{"compound": "TaWN", "space_group": "P4/nmm, no. 129", "method": "r2SCAN", "density of states within about 0.2 eV of the Fermi level [states/eV per atom]": 0.252}
{"compound": "Zn2Ge2AsP3", "space_group": "C2, no. 5", "system": "(001) face, terminated by a half-occupied layer of As, with Zn beneath", "method": "r2SCAN", "outer atoms move out from slab middle (As) [Å]": -0.20}
{"compound": "1T-Li2NiO2", "system": "neutral O vacancy", "method": "r2SCANh", "change of the net moment by a vacancy [μB]": 0.00}
{"compound": "LaCu2GaGe", "space_group": "I4mm, no. 107", "system": "substitutional Au on the Ga site, 1 in 5", "method": "HSE06", "density of states within about 0.4 eV of the Fermi level [states/eV per atom]": 0.330}
{"compound": "Bi2AuPuO8", "space_group": "P-1, no. 2", "method": "r2SCAN+U", "magnetisation [T]": 0.065}
{"compound": "Si2TeSe", "space_group": "R-3m, no. 166", "method": "r2SCAN", "bulk modulus [GPa]": 59}
{"compound": "KAsO2", "space_group": "Pbcm", "system": "holes", "method": "r2SCAN+SOC", "remark": "The holes are so heavy that they may hop rather than move in bands, which the calculation assumes", "Seebeck coefficient at 900 K (doping 1e+18 per cm³) [μV/K]": 865, "Seebeck coefficient at 900 K (doping 1e+19 per cm³) [μV/K]": 666, "Seebeck coefficient at 900 K (doping 1e+20 per cm³) [μV/K]": 468, "Seebeck coefficient at 900 K (doping 1e+21 per cm³) [μV/K]": 268}
{"compound": "Cu2NiO4", "space_group": "C2/c, no. 15", "system": "at 300 K", "method": "r2SCAN+U", "lattice thermal conductivity [W/(m K)]": 8.3, "isotopically pure lattice thermal conductivity [W/(m K)]": 8.4, "lattice thermal conductivity in 100 nm grains [W/(m K)]": 5.4, "lattice thermal diffusivity [mm²/s]": 2.6, "isochoric heat capacity [MJ/(m³ K)]": 3.21, "heat capacity weighted anharmonic linewidth percent of frequency": 2.1}